{"compound": "MgNbCo₂", "space_group": "Fm3̄m, no. 225", "method": "r2SCAN + spin-orbit coupling", "magnetocrystalline anisotropy coefficient [MJ/m³]": -0.84, "magnetic anisotropy energy (MAE) [meV per magnetic atom]": -0.15}
{"compound": "C21H30AgF6Sb", "space_group": "R3", "method": "r2SCAN+rVV10", "theoretical min. direct gap [eV]": 3.81, "theoretical electronic band gap Eg with SOC included [eV]": 3.80}
{"compound": "In₃Al₂As₃Sb₂", "space_group": "R3m, no. 160", "method": "DFT-r2SCAN", "lowest Γ-point phonon frequency excluding acoustic modes (imaginary reported as negative) [cm-1]": 29.97}
{"compound": "CsAs2Se3", "space_group": "Pnma", "system": "P on Se's site, site 8d at 0.14 0.01 0.85, in the growth that favours it most", "method": "r2SCAN+rVV10 with HSE06 band edges", "defect formation energy E^f for a mid-gap Fermi level [eV]": 1.15}
{"compound": "SrLa₂F₈", "space_group": "Cm, no. 8", "system": "electron carriers", "method": "r2SCAN + spin-orbit coupling", "remark": "The electrons are so heavy that they may hop rather than move in bands, which the calculation assumes", "Seebeck coefficient at 600 K and a carrier concentration of 1e+18 cm⁻³ [μV/K]": -948, "Seebeck coefficient at 600 K and a carrier concentration of 1e+19 cm⁻³ [μV/K]": -750, "Seebeck coefficient at 600 K and a carrier concentration of 1e+20 cm⁻³ [μV/K]": -551, "Seebeck coefficient at 600 K and a carrier concentration of 1e+21 cm⁻³ [μV/K]": -353}
{"compound": "TaVW", "space_group": "Imma", "method": "the Boltzmann equation for a metal (on r2SCAN's electron-phonon coupling, with PBEsol's spin-orbit correction)", "electron mean free path λ at room temperature (r2SCAN, with any SOC correction) [nm]": 12.0, "phonon contribution to the electrical resistivity at room temperature at the r2SCAN level, with any spin-orbit coupling (SOC) correction included [μΩ·cm]": 15.03, "300 K resistivity of 8-nm-wide square nanowires from r2SCAN, corrected for spin-orbit interaction where applicable [μΩ·cm]": 30.3, "Drude momentum relaxation time of electrons at room temperature in r2SCAN, with any spin-orbit coupling correction included [fs]": 18.4, "resistivity anisotropy ρ_max/ρ_min (r2SCAN, with any spin-orbit correction)": 1.22, "phonon-limited resistivity at room temperature along the most conductive direction (r2SCAN, with any spin-orbit correction) [μΩ·cm]": 13.49}
{"compound": "HfNi₄Si₂", "space_group": "P4₂/mnm, no. 136", "method": "DFT-r2SCAN", "Hf 5d partial density of states at the Fermi level per eV per Hf atom": 0.78, "Ni 3d partial density of states at the Fermi level per eV per Ni atom": 0.67, "Si 3p partial density of states at the Fermi level per eV per Si atom": 0.34}
{"compound": "ReO3-type WO₃", "method": "DFT-r2SCAN", "remark": "has imaginary modes", "wavenumber of the most imaginary phonon mode [cm-1]": -302, "highest lattice vibrational frequency [cm-1]": 1082, "highest Γ-point LO phonon wavenumber [cm-1]": 930}
{"compound": "BaB₆", "space_group": "Pm3̄m, no. 221", "method": "r2SCAN + spin-orbit coupling", "remark": "The undoped crystal's own electrons and holes change the coefficient by 10 μV/K or more up to 10¹⁹ per cm³ at 300 K, up to 10²⁰ at 600 K and up to 10²⁰ at 900 K, and the second set's often at heavier doping and lower temperature too. Those values, of which some even have their sign reversed, hang on the gap, and on giving electrons and holes the same relaxation time. r2SCAN usually makes a gap too narrow. HSE06 gives these bands a gap of 0.40 eV", "intrinsic electron or hole concentration at room temperature [per cm³]": 8.4e+18, "intrinsic electron or hole concentration at 600 K [per cm³]": 3.2e+19, "intrinsic electron or hole concentration at 900 K [per cm³]": 7e+19}
{"compound": "AlV₃O₆", "space_group": "C2, no. 5", "method": "r2SCAN+U", "remark": "has imaginary modes; may be too low, without LO-TO splitting", "highest lattice vibrational frequency [cm-1]": 751}
{"compound": "CsInF₄", "space_group": "Pbcm, no. 57", "method": "DFT-r2SCAN", "energy above the ground-state hull [meV per atom]": 0.0, "energy of cohesion [eV atom⁻¹]": 4.04, "theoretical density [g/cm³]": 4.80}
{"compound": "Sc4NiCu2Zn", "space_group": "R-3m", "method": "DFT-r2SCAN", "real relative permittivity (n² − k²) at 633 nm": -0.48, "imaginary relative permittivity (2nk) at 633 nm": 8.6}
{"compound": "Li₇BiS₂", "space_group": "C2/m, no. 12", "method": "r2SCAN+rVV10", "magnetic moment [μB per atom]": 0.00}
{"compound": "Cu2In", "space_group": "Cmcm", "method": "DFT-r2SCAN", "unit-cell parameter a [Å]": 8.822, "unit-cell parameter b [Å]": 4.727, "unit-cell edge length c [Å]": 4.307, "theoretical density [g/cm³]": 8.945, "mean nearest-neighbour distance [Å]": 2.580}
{"compound": "Sr₆ScGa(BO₃)₆", "space_group": "R3̄, no. 148", "system": "(314̄2) face, terminated by SrO (out of Sr₂B₃O₄), with half a plane of O, half a plane of O, SrB₃O₃ (out of Sr₂B₃O₄) and SrO beneath", "method": "DFT-r2SCAN", "surface relaxation Δz of the outer O atoms (relative to the slab center, outward positive) [Å]": 0.02, "surface relaxation Δz of the outer Sr atoms (relative to the slab center, outward positive) [Å]": -0.18}
{"compound": "Zr₅Ir₃", "space_group": "P6₁22, no. 178", "method": "DFT-r2SCAN", "enthalpy of formation [eV atom⁻¹]": -0.82}
{"compound": "PrRh3B2", "space_group": "P6/mmm", "method": "DFT-r2SCAN", "CIE L*": 77, "color coordinate a*": 4, "CIELAB b* (+ yellow, − blue)": 6, "chroma in the CIE L*a*b* colour space": 7}
{"compound": "Hg5S3Se2", "space_group": "C2", "system": "(100) surface, 14.2 Å film", "method": "DFT-PBEsol", "E_surf [J/m2]": 0.32}
{"compound": "La₃AlCrS₇", "space_group": "P2₁, no. 4", "system": "at 300 K", "method": "DFT-r2SCAN", "third-order force as a percentage of the second-order force for classical thermal displacements": 18, "percentage contribution of four-phonon processes to the scattering of heat-carrying phonons": 8, "percent of lattice heat conduction due to interband phonon tunneling": 30}
{"compound": "GdBr₂F", "space_group": "P6₃/mmc, no. 194", "method": "r2SCAN+rVV10 shifted to the HSE06 gap", "static refractive index n(0)": 1.89, "clamped-ion dielectric permittivity ε(∞)": 3.57, "index of refraction at 589 nm": 1.92, "optical birefringence (λ → ∞)": 0.006, "birefringence at 589 nm": 0.006, "Abbe number": 36}
{"compound": "Sr₃Cd₈Ge₄", "space_group": "I4/mmm, no. 139", "method": "DFT-r2SCAN", "mean Bader effective charge QB of Sr [e]": 1.41, "mean Bader effective charge QB of Cd [e]": -0.09, "mean Bader effective charge QB of Ge [e]": -0.88}
{"compound": "SrCmIO₆", "space_group": "P3̄1c, no. 163", "method": "r2SCAN shifted to the HSE06 gap", "ordinary index no at 589 nm (E ⊥ c)": 1.90, "refractive index along the c axis at 589 nm": 1.79}
{"compound": "ScIn₂CrO₆", "space_group": "R3, no. 146", "method": "DFT-r2SCAN", "unit-cell parameter a [Å]": 5.330, "unit-cell edge length c [Å]": 14.17}
{"compound": "LaGaF₆", "space_group": "Fm3̄m, no. 225", "system": "p-type carriers", "method": "r2SCAN + spin-orbit coupling", "remark": "The holes are so heavy that they may hop rather than move in bands, which the calculation assumes", "Seebeck coefficient at room temperature and a carrier concentration of 1e+18 cm⁻³ [μV/K]": 849, "Seebeck coefficient at room temperature and a carrier concentration of 1e+19 cm⁻³ [μV/K]": 651, "Seebeck coefficient at room temperature and a carrier concentration of 1e+20 cm⁻³ [μV/K]": 452, "Seebeck coefficient at room temperature and a carrier concentration of 1e+21 cm⁻³ [μV/K]": 254}